DFT results

With HSE06+D3, we obtain for CdI2-type titanium dichloride a frequency of the highest optical mode at Γ calculated with the HSE06 hybrid functional, neglecting LO–TO splitting of 301 cm⁻¹, a relative contribution of the most intense peak to the total infrared intensity at the HSE06 level of 83 %, a maximum IR mode intensity calculated with HSE06 of 279 km/mol per formula unit, a volume-normalized sum of all IR mode intensities calculated with HSE06 of 5.20 km/mol per Å³ and a strongest IR-active phonon frequency from the HSE06 hybrid functional of 287 cm⁻¹.